Calculated properties

Compound & Space group & Theory & Remark & Result & experiment \\
\hline
Fe₃SiO & Cmcm, #63 & r²SCAN & - & density of states within about 0.2 eV of the Fermi level 0.592 states/eV per atom; spin polarisation near the Fermi level -41.33 %; largest spin moment on one atom 2.871 μB & - \\
R-3m LiRhO2(10-14) on Pm-3m BaSnO3(100) & - & r2SCAN+rVV10 with HSE06 band edges & - & valence offset (film less substrate) 1.64 eV; conduction offset (film less substrate) 2.44 eV & - \\
Ti₆Mn₅Au & Immm, #71 & r²SCAN & - & net magnetic moment 0.5 μB/atom & - \\
BiFeCr2O8 & C2/m & r2SCAN+U & - & magnetisation 0.090 T & - \\
AlSb/InAs on GaSb(001) & - & HSE06 with spin–orbit coupling & - & electron barrier from the first layer into the second -1.39 eV; hole barrier from the first layer into the second 0.195 eV; calculated first layer's gap 1.46 eV; calculated second layer's gap 0.263 eV & the interface of AlSb with InAs: conduction band offset = 1.36 eV (AlSb's edge is the higher, 298 K), valence band offset = 0.13 eV (AlSb's edge is the higher, (001) face) \\
Ag2Ga & Cmcm & r2SCAN+SOC & - & density of states within about 0.4 eV of the Fermi level 0.270 states/eV per atom & - \\
CaLa₃C & P2₁/c, #14 & r²SCAN & - & field gradient Vzz (Ca) -0.86 ×10²¹ V/m²; field gradient's asymmetry (Ca) 0.30; quadrupole coupling size (Ca) 0.849 MHz; highest NQR line (Ca) 0.180 MHz; field gradient Vzz (C) -0.94 ×10²¹ V/m²; field gradient's asymmetry (C) 0.92 & - \\
Li₆ZnO₄ & P4₂/nmc, #137 & r²SCAN & without LO-TO splitting & highest zone-center phonon frequency 696 cm-1 & - \\
MnFe3 & P63/mmc & r2SCAN with spin–orbit coupling & - & magnetic anisotropy constant -0.20 MJ/m³; magnetic anisotropy energy -0.015 meV per magnetic atom; spin magnetisation 0.73 T & - \\
Li₂LaPt₃ & P6/mmm, #191 & r²SCAN & - & bulk modulus 116 GPa & - \\
ScTiRu₂ & P4/mmm, #123 & r²SCAN & - & states at the Fermi level 0.44 per eV per atom & - \\
La₂Ag₃Au & Pmm2, #25 & r²SCAN & - & electrons per atom (filled shells, La 5d) 2.2; band centre from the Fermi level (filled shells, La 5d) -2.20 eV; electrons per atom (filled shells, La 4f) 0.2; band centre from the Fermi level (filled shells, La 4f) -1.97 eV; electrons per atom (filled shells, Ag 4d) 9.8; band centre from the Fermi level (filled shells, Ag 4d) -5.03 eV & - \\